LiAg$_2$AlF$_6$ in #225 by HSE06 => calculated bandgap 4.35 eV
WC-type TaC, [11$\bar{2}$0], [1$\bar{1}$00] shear strain component = +2.25% by MGGAC => calculated bandgap 0.00 eV
Ba2AlS4 in P21/m by r2SCAN+rVV10 => calculated bandgap 0.00 eV
CdHg$_3$ZnTe$_5$ in #44, (100) surface plane, 4.5 Å thick by PBEsol => calculated bandgap 1.41 eV
In2Al2N3Sb in Pm, +3% biaxial strain in the (100) plane by PBEsol => calculated bandgap 0.00 eV
Sc$_4$Cu$_4$O$_4$SSe$_3$ in #99 by TASK => calculated bandgap 1.98 eV
GeCl3F3Si in C2/m, at 4 GPa by LC-ωPBE => calculated bandgap 11.92 eV
LiAgS$_4$O$_{14}$ in #2 by HSE06 => calculated bandgap 2.33 eV
Ti$_6$GeC$_4$As in #187 by r2SCAN => calculated bandgap 0.00 eV
Cu$_4$Zn$_2$SiGeS$_4$Te$_4$ in #38 by PBEsol => calculated bandgap 0.00 eV
La$_2$Ni$_5$Cu$_5$ in #47 by r2SCAN => calculated bandgap 0.00 eV
Tl3LaEr2Te6 in C2/m by HSE06 (remark: 4f levels left out) => calculated bandgap 1.09 eV